Sn(IO₃)₄ (stannic iodate) [P-1, No. 2], vacancy on the O sublattice, site 2i at 0.27 0.14 0.55, in equilibrium with the phases into which the crystal would decompose
functional: r2SCAN+rVV10 with HSE06 band edges
remark: further charges may be stable
formation energy with the Fermi level at midgap: 1.77 eV

monoclinic zirconium oxide [P2₁/c, No. 14], Al substitutional on Zr, in the growth that favours it most
functional: r2SCAN with HSE06 band edges
formation energy with the Fermi level at midgap: 1.25 eV

Ca₃Ga₂P₄ [C2/c, No. 15], vacancy on the P sublattice, site 8f at 0.15 0.09 0.94, in the growth that favours it most
functional: r2SCAN with HSE06 band edges
remark: further charges may be stable
formation energy with the Fermi level at midgap: 1.87 eV

CaSc₂O₄ (calcium scandium oxide) [Fd-3m, No. 227], Ca self-interstitial, in the growth that favours it most
functional: r2SCAN with HSE06 band edges
remark: further charges may be stable
formation energy with the Fermi level at midgap: -1.22 eV

Ba₂LaAg₅S₆ [C2/m, No. 12], Ba-on-La antisite defect, in the growth that favours it most
functional: r2SCAN with HSE06 band edges
formation energy with the Fermi level at midgap: -0.04 eV

Nb₂Pd₃Se₈ [Pbam, No. 55], vacancy on the Pd sublattice, site 2a at 0 0 0, in the growth that favours it most
functional: r2SCAN with HSE06 band edges
formation energy with the Fermi level at midgap: 1.40 eV

C₈H₁₄ClGaN₆S₂ [P-1, No. 2], O substitutional on Cl, in equilibrium with the phases into which the crystal would decompose
functional: r2SCAN+rVV10 with HSE06 band edges
formation energy with the Fermi level at midgap: 1.45 eV

β-sodium metagallate, N substitutional on O, site 4a at 0.11 0.16 0.44, in the growth that favours it most
functional: r2SCAN with HSE06 band edges
formation energy with the Fermi level at midgap: 2.06 eV

Cu2Al2Te3S [C2], N on Te's site, site 4c at 0.25 0.72 0.76, in the growth that favours it most
functional: r2SCAN+rVV10 with HSE06 band edges
formation energy with the Fermi level at midgap: 2.24 eV

Ag₂SiO₃ (silver metasilicate) [P2₁2₁2₁, No. 19], P substitutional on Si, in equilibrium with the phases into which the crystal would decompose
functional: r2SCAN with HSE06 band edges
formation energy with the Fermi level at midgap: 0.88 eV

C8H4F3N [P21/c], S on F's site, site 4e at 0.2 0.61 0.25, in equilibrium with the phases into which the crystal would decompose
functional: r2SCAN+rVV10 with HSE06 band edges
formation energy with the Fermi level at midgap: 1.77 eV

Ca₂Ta₂O₇ (calcium pyrotantalate) [C2/m, No. 12], Ca self-interstitial, in the growth that favours it most
functional: r2SCAN with HSE06 band edges
remark: further charges may be stable
formation energy with the Fermi level at midgap: -0.25 eV